At the r²SCAN level, BiRhSe (P213) shows an EFG Vzz (Se) of 2.64 ×10²¹ V/m² and an asymmetry parameter of the electric field gradient at Se of 0.00. At the r²SCAN level, TiTaAlC (titanium tantalum aluminum carbide) (P-6m2) shows an EFG Vzz (Ti) of 1.86 ×10²¹ V/m², an asymmetry parameter of the electric field gradient at Ti of 0.00, a Ti quadrupolar coupling constant CQ (absolute value) of 11.1 MHz, a highest-frequency Ti NQR line of 2.38 MHz, an EFG Vzz (Ta) of 12.7 ×10²¹ V/m² and an asymmetry parameter of the electric field gradient at Ta of 0.00. According to r²SCAN, Sc2Ni2Pt intermetallic (P4/mbm) has an EFG Vzz (Sc) of -1.99 ×10²¹ V/m², an asymmetry parameter of the electric field gradient at Sc of 0.69, a Sc quadrupolar coupling constant CQ (absolute value) of 10.6 MHz, a highest-frequency Sc NQR line of 2.16 MHz, an EFG Vzz (Ni) of 6.51 ×10²¹ V/m² and an asymmetry parameter of the electric field gradient at Ni of 0.46. According to r²SCAN, Y3Cu3Si (C2/m) has an EFG Vzz (Si) of 2.11 ×10²¹ V/m² and an asymmetry parameter of the electric field gradient at Si of 0.45. At the r2SCAN+rVV10 level, Ni5CoSe12 (nickel cobalt selenide) (C2/m) shows an EFG Vzz (Co) of 2.34 ×10²¹ V/m², an asymmetry parameter of the electric field gradient at Co of 0.00, a Co quadrupolar coupling constant CQ (absolute value) of 23.8 MHz and a highest-frequency Co NQR line of 5.09 MHz. At the r²SCAN level, FrLi5(BO3)2 (C2/c) shows an EFG Vzz (Fr) of -18.9 ×10²¹ V/m², an asymmetry parameter of the electric field gradient at Fr of 0.99, an EFG Vzz (B) of 2.66 ×10²¹ V/m², an asymmetry parameter of the electric field gradient at B of 0.12, a B quadrupolar coupling constant CQ (absolute value) of 2.61 MHz and a highest-frequency B NQR line of 1.31 MHz. At the r2SCAN+U level, CaWSbO6 (C2/c) shows an EFG Vzz (Ca) of 1.26 ×10²¹ V/m², an asymmetry parameter of the electric field gradient at Ca of 0.75, a Ca quadrupolar coupling constant CQ (absolute value) of 1.25 MHz, a highest-frequency Ca NQR line of 0.251 MHz, an EFG Vzz (W) of 17.1 ×10²¹ V/m² and an asymmetry parameter of the electric field gradient at W of 0.22. At the r2SCAN+rVV10 level, RbTbZnTe3 (Cmcm) shows an EFG Vzz (Rb) of 0.36 ×10²¹ V/m², an asymmetry parameter of the electric field gradient at Rb of 0.71, a Rb quadrupolar coupling constant CQ (absolute value) of 1.15 MHz, a highest-frequency Rb NQR line of 0.622 MHz, an EFG Vzz (Zn) of -2.73 ×10²¹ V/m² and an asymmetry parameter of the electric field gradient at Zn of 0.59. At the r2SCAN+rVV10 level, La3IrBr3 (lanthanum iridium bromide) (I4132) shows an EFG Vzz (La) of -4.28 ×10²¹ V/m², an asymmetry parameter of the electric field gradient at La of 0.98, a La quadrupolar coupling constant CQ (absolute value) of 21.3 MHz, a highest-frequency La NQR line of 4.10 MHz, an EFG Vzz (Br) of 3.91 ×10²¹ V/m² and an asymmetry parameter of the electric field gradient at Br of 0.35. At the r2SCAN+rVV10 level, RbTb2Ag3Te5 (rubidium terbium silver telluride) (Cmcm) shows an EFG Vzz (Rb) of 1.08 ×10²¹ V/m², an asymmetry parameter of the electric field gradient at Rb of 0.67, a Rb quadrupolar coupling constant CQ (absolute value) of 3.49 MHz and a highest-frequency Rb NQR line of 1.87 MHz. According to r²SCAN, Y2ZnIn2 intermetallic (Amm2) has an EFG Vzz (Zn) of 3.71 ×10²¹ V/m², an asymmetry parameter of the electric field gradient at Zn of 0.64, a Zn quadrupolar coupling constant CQ (absolute value) of 10.9 MHz and a highest-frequency Zn NQR line of 3.07 MHz. According to r2SCAN+rVV10, GaSnSe2 (gallium tin selenide) (I4/mcm) has an EFG Vzz (Se) of -9.26 ×10²¹ V/m² and an asymmetry parameter of the electric field gradient at Se of 0.59. According to r2SCAN+rVV10, BaIn2Sb4 (barium indium antimonide) (Pnma) has an EFG Vzz (Ba) of 1.05 ×10²¹ V/m², an asymmetry parameter of the electric field gradient at Ba of 0.45, a Ba quadrupolar coupling constant CQ (absolute value) of 6.01 MHz and a highest-frequency Ba NQR line of 3.10 MHz. At the r2SCAN+U level, CrGeSbO6 (P42nm) shows an EFG Vzz (Cr) of 1.28 ×10²¹ V/m², an asymmetry parameter of the electric field gradient at Cr of 0.20, a Cr quadrupolar coupling constant CQ (absolute value) of 4.65 MHz, a highest-frequency Cr NQR line of 2.34 MHz, an EFG Vzz (Ge) of -2.63 ×10²¹ V/m² and an asymmetry parameter of the electric field gradient at Ge of 0.19. At the r2SCAN+rVV10 level, AuSBr (P21/c) shows an EFG Vzz (S) of -8.79 ×10²¹ V/m², an asymmetry parameter of the electric field gradient at S of 0.09, a S quadrupolar coupling constant CQ (absolute value) of 14.7 MHz, a highest-frequency S NQR line of 7.38 MHz, an EFG Vzz (Br) of 48.1 ×10²¹ V/m² and an asymmetry parameter of the electric field gradient at Br of 0.05. According to r2SCAN+rVV10, KGdMnS3 (potassium gadolinium manganese sulfide) (Cmcm) has an EFG Vzz (K) of -0.144 ×10²¹ V/m², an asymmetry parameter of the electric field gradient at K of 0.46, a K quadrupolar coupling constant CQ (absolute value) of 0.210 MHz, a highest-frequency K NQR line of 0.109 MHz, an EFG Vzz (Gd) of 9.95 ×10²¹ V/m² and an asymmetry parameter of the electric field gradient at Gd of 0.44. At the r²SCAN level, RbTbO2 (rubidium terbium oxide) (R-3m) shows an EFG Vzz (Rb) of -12.4 ×10²¹ V/m², an asymmetry parameter of the electric field gradient at Rb of 0.00, a Rb quadrupolar coupling constant CQ (absolute value) of 39.9 MHz and a highest-frequency Rb NQR line of 19.9 MHz. According to r²SCAN, Ce8VS17 (C2/m) has an EFG Vzz (V) of 1.23 ×10²¹ V/m², an asymmetry parameter of the electric field gradient at V of 0.41, a V quadrupolar coupling constant CQ (absolute value) of 1.54 MHz and a highest-frequency V NQR line of 0.325 MHz. According to r2SCAN+U+rVV10, TlMn2SbCl8 (C2/m) has an EFG Vzz (Tl) of -13.3 ×10²¹ V/m², an asymmetry parameter of the electric field gradient at Tl of 0.70, an EFG Vzz (Mn) of 3.81 ×10²¹ V/m², an asymmetry parameter of the electric field gradient at Mn of 0.49, a Mn quadrupolar coupling constant CQ (absolute value) of 30.4 MHz and a highest-frequency Mn NQR line of 8.73 MHz. At the r²SCAN level, YRe4Si2 (P42/mnm) shows an EFG Vzz (Y) of 3.02 ×10²¹ V/m², an asymmetry parameter of the electric field gradient at Y of 0.18, an EFG Vzz (Re) of 6.85 ×10²¹ V/m², an asymmetry parameter of the electric field gradient at Re of 0.93, a Re quadrupolar coupling constant CQ (absolute value) of 321 MHz and a highest-frequency Re NQR line of 85.9 MHz. According to r²SCAN, Sc2Zr3Ni2 intermetallic (C2/m) has an EFG Vzz (Sc) of -1.00 ×10²¹ V/m², an asymmetry parameter of the electric field gradient at Sc of 0.53, a Sc quadrupolar coupling constant CQ (absolute value) of 5.31 MHz, a highest-frequency Sc NQR line of 1.11 MHz, an EFG Vzz (Ni) of 6.18 ×10²¹ V/m² and an asymmetry parameter of the electric field gradient at Ni of 0.44. According to r²SCAN, NiPdPtAu (P4mm) has an EFG Vzz (Ni) of 0.61 ×10²¹ V/m², an asymmetry parameter of the electric field gradient at Ni of 0.00, a Ni quadrupolar coupling constant CQ (absolute value) of 2.38 MHz, a highest-frequency Ni NQR line of 1.19 MHz, an EFG Vzz (Pd) of 0.23 ×10²¹ V/m² and an asymmetry parameter of the electric field gradient at Pd of 0.00. At the r²SCAN level, FrBa2Zn2F9 (francium barium zinc fluoride) (R3m) shows an EFG Vzz (Fr) of 9.75 ×10²¹ V/m² and an asymmetry parameter of the electric field gradient at Fr of 0.00. According to r²SCAN, Y2TiGaN (yttrium titanium gallium nitride) (P4/mmm) has an EFG Vzz (Y) of -10.7 ×10²¹ V/m², an asymmetry parameter of the electric field gradient at Y of 0.32, an EFG Vzz (Ti) of -12.4 ×10²¹ V/m², an asymmetry parameter of the electric field gradient at Ti of 0.00, a Ti quadrupolar coupling constant CQ (absolute value) of 74.2 MHz and a highest-frequency Ti NQR line of 15.9 MHz. According to r²SCAN, Pd8Cu2Ge (C2/m) has an EFG Vzz (Cu) of -0.91 ×10²¹ V/m², an asymmetry parameter of the electric field gradient at Cu of 0.42, a Cu quadrupolar coupling constant CQ (absolute value) of 4.84 MHz, a highest-frequency Cu NQR line of 2.49 MHz, an EFG Vzz (Ge) of -4.51 ×10²¹ V/m² and an asymmetry parameter of the electric field gradient at Ge of 0.52. At the r²SCAN level, Y2RuCu intermetallic (P4/mmm) shows an EFG Vzz (Cu) of -1.13 ×10²¹ V/m², an asymmetry parameter of the electric field gradient at Cu of 0.00, a Cu quadrupolar coupling constant CQ (absolute value) of 6.03 MHz and a highest-frequency Cu NQR line of 3.02 MHz. According to r²SCAN, MgCoRh2N (P4/mmm) has an EFG Vzz (Mg) of -0.61 ×10²¹ V/m², an asymmetry parameter of the electric field gradient at Mg of 0.23, a Mg quadrupolar coupling constant CQ (absolute value) of 2.92 MHz, a highest-frequency Mg NQR line of 0.867 MHz, an EFG Vzz (Co) of 3.97 ×10²¹ V/m² and an asymmetry parameter of the electric field gradient at Co of 0.41. According to r²SCAN, RbAgSeO4 (P63) has an EFG Vzz (Rb) of -4.59 ×10²¹ V/m², an asymmetry parameter of the electric field gradient at Rb of 0.00, a Rb quadrupolar coupling constant CQ (absolute value) of 14.8 MHz, a highest-frequency Rb NQR line of 7.41 MHz, an EFG Vzz (Ag) of 9.32 ×10²¹ V/m² and an asymmetry parameter of the electric field gradient at Ag of 0.00. At the r²SCAN level, La2Y2Rh3 (I213) shows an EFG Vzz (La) of -6.11 ×10²¹ V/m², an asymmetry parameter of the electric field gradient at La of 0.00, a La quadrupolar coupling constant CQ (absolute value) of 30.4 MHz, a highest-frequency La NQR line of 6.52 MHz, an EFG Vzz (Y) of 0.61 ×10²¹ V/m² and an asymmetry parameter of the electric field gradient at Y of 0.00. At the r2SCAN+U level, Ag6CoF12 (P-1) shows an EFG Vzz (Co) of 18.8 ×10²¹ V/m², an asymmetry parameter of the electric field gradient at Co of 0.36, a Co quadrupolar coupling constant CQ (absolute value) of 191 MHz and a highest-frequency Co NQR line of 40.4 MHz. At the r²SCAN level, ZrFe5P3 (zirconium iron phosphide) (Pnma) shows an EFG Vzz (Zr) of -2.22 ×10²¹ V/m², an asymmetry parameter of the electric field gradient at Zr of 0.48, a Zr quadrupolar coupling constant CQ (absolute value) of 9.47 MHz and a highest-frequency Zr NQR line of 2.73 MHz. At the r²SCAN level, HfTa5 intermetallic (Cmmm) shows an EFG Vzz (Hf) of -6.36 ×10²¹ V/m², an asymmetry parameter of the electric field gradient at Hf of 0.52, a Hf quadrupolar coupling constant CQ (absolute value) of 518 MHz and a highest-frequency Hf NQR line of 108 MHz.